* Cd4S2SeTe [#8], (001) plane strained biaxially by -1%: HSE06@PBE calculated energy gap 1.1 eV